{"compound": "orthorhombic Ba2H6Ni", "space_group": "Cmce, no. 64", "method": "r2SCAN + SOC", "energy separation of the spin-split valence bands [meV]": 0.00, "linear spin-splitting coefficient for holes [eV Å]": 0.00, "energy separation of the spin-split conduction bands [meV]": 0.00, "spin-splitting coefficient α for conduction electrons [eV Å]": 0.00}
{"compound": "monoclinic CuSTeY", "space_group": "P21/c, no. 14", "system": "nitrogen on the sulfur site (N_S), at the chemical potential limit most favorable to the defect", "method": "r2SCAN with HSE06 band edges", "formation energy ΔEf with the Fermi level at the center of the bandgap [eV]": 1.82}
{"compound": "tetragonal Ge4Ir3PdY2", "space_group": "P-4m2, no. 115", "method": "r²SCAN", "width of the hyperbolic frequency range [eV]": 0.00, "average interband dielectric loss factor ε″ over the 800–2500 nm band": 42}
{"compound": "BaSrGe", "space_group": "P4/nmm", "method": "r²SCAN", "Ba 5p electron count per atom (filled states)": 6.0, "occupied Ba 5p band centre relative to the VBM [eV]": -14.32, "Ge 4s electron count per atom (filled states)": 1.7, "occupied Ge 4s band centre relative to the VBM [eV]": -7.25, "Ge 4p electron count per atom (filled states)": 4.4, "occupied Ge 4p band centre relative to the VBM [eV]": -1.00}
{"compound": "Ca3Pd6Bi5", "space_group": "Pmmn", "system": "(101) surface", "method": "r²SCAN", "surface energy γ [J m⁻²]": 0.67}
{"compound": "tetragonal PbSe2", "space_group": "I4/mcm, no. 140", "system": "p-type conduction", "method": "HSE06 + SOC", "maximum PF/τ at 600 K with a Seebeck coefficient of at least 100 μV/K in magnitude [×10¹⁰ W/(m K² s)]": 25}
{"compound": "Cl as an interstitial at the interface of SiO2 on Si(001), rough model", "system": "1.69×10¹⁴ per cm²", "method": "HSE06", "remark": "another sort of site lies lower; energies inside the insulator are largely the cost of charging the slab; a lone dopant may differ; an idealized interface; this method failed its lab check", "energy of an interstitial in Si away from the interface, relative to the main interface site [eV]": 2.41, "energy of the interstitial configuration at the interface, measured from the primary interface site [eV]": 0.00, "relative energy of the impurity substituting for O at the interface, referenced to the main interface site [eV]": -0.51}
{"compound": "orthorhombic BN2Zr4", "space_group": "Cmcm, no. 63", "system": "neutral missing nitrogen atom (V_N), nitrogen-rich environment", "method": "r²SCAN", "formation energy E_f [eV]": 4.28}
{"compound": "tetragonal Cu4MgPd4", "space_group": "I4/mmm, no. 139", "method": "PBEsol", "electronic DOS in a window of about ±0.2 eV centered on the Fermi energy [states/eV per atom]": 0.365}
{"compound": "YSc2Pd4Zn", "space_group": "R-3m", "method": "r²SCAN", "B0 [GPa]": 95}
{"compound": "cubic GaPtTa6", "space_group": "Pm-3, no. 200", "method": "r²SCAN", "reflectance (λ = 450 nm) [%]": 59, "reflectance (λ = 550 nm) [%]": 64, "reflectance (λ = 633 nm) [%]": 63, "reflectance (λ = 650 nm) [%]": 64}
{"compound": "orthorhombic CuErP2", "space_group": "Pnma, no. 62", "method": "r²SCAN", "bare Drude plasma energy [eV]": 2.81, "minimum principal-axis bare plasma energy ħω_p,min [eV]": 1.06, "lowest-energy plasmon [eV]": 18.10, "solar absorptivity of the opaque material [%]": 55, "visible transmittance T_vis at a film thickness of 10 nm [%]": 27, "width of the hyperbolic frequency range [eV]": 0.30}
{"compound": "breyite (CaO3Si)", "system": "neutral missing oxygen atom (V_O), oxygen-rich environment", "method": "r²SCAN", "formation energy E_f [eV]": 5.84}
{"compound": "monoclinic AcLa2O8Pu", "space_group": "P2/m, no. 10", "method": "r²SCAN", "density of states effective mass for electrons [m_0]": 3.8, "Nc at 300 K [cm^-3]": 1.9e+20, "ΔE to next CB (same spin) [eV]": 0.23, "ΔE from CBM to opposite-spin CBM [eV]": 0.21, "hole effective mass [m_0]": 1.9, "m*_DOS,h [m_0]": 2.5}
{"compound": "Ta3B2", "space_group": "P4/mbm", "system": "F substituting for B, 1 in 12", "method": "PBEsol", "substitution energy E_sub [eV]": 1.18}
{"compound": "Ti2ZnO", "space_group": "Cmcm", "method": "LDA", "electronic DOS in a window of about ±0.2 eV centered on the Fermi energy [states/eV per atom]": 0.746}
{"compound": "cubic CSnTi3", "space_group": "Pm-3m, no. 221", "method": "GAM", "softest optical mode frequency at q = 0 (negative if unstable) [cm^-1]": 108.8}
{"compound": "Mg2NiGaO6", "space_group": "R3", "method": "PBEsol+DMFT", "max. long-lived d moment (PM state) [μB]": 0.081, "largest instantaneous d-shell magnetic moment [μB]": 1.207, "quasi-particle mass in units of the bare band mass": 1.050}
{"compound": "tetragonal Bi4Pd15Y", "space_group": "P4/mmm, no. 123", "method": "r²SCAN", "avg. Bader charge (Y) [e]": 1.75, "avg. Bader charge (Pd) [e]": -0.29, "avg. Bader charge (Bi) [e]": 0.66}
{"compound": "tetragonal Ag5CsTe3", "space_group": "P42/mnm, no. 136", "method": "vdW-DF-cx", "theoretical VBM–CBM gap [eV]": 0.00}
{"compound": "monoclinic CdPuSe4Tl2", "space_group": "P2/m, no. 10", "method": "r2SCAN+rVV10", "me* at 11° from a [m_0]": 3.0, "b-axis electron effective mass [m_0]": 7.2, "effective mass of electrons at an angle of 11° to the normal of the ab plane [m_0]": 10}
{"compound": "monoclinic Ba8Pt2RhZn", "space_group": "P2/m, no. 10", "method": "r²SCAN", "Vzz(Rh) [×10²¹ V/m²]": -1.27}
{"compound": "monoclinic S3Se2TeZn6", "space_group": "C2, no. 5", "method": "revTPSS", "remark": "doubtful: it includes the strain energy of another functional's geometry", "ΔE_mix vs. P-4m2 Zn2STe and P-4m2 Zn2SSe [meV per atom]": 2.779}
{"compound": "tetragonal InIr2Ti", "space_group": "P4/mmm, no. 123", "system": "neutral titanium antisite on the iridium site (Ti_Ir), relative to the pure elements, supercell of 32 atoms", "method": "PBEsol", "formation energy E_f [eV]": 0.76}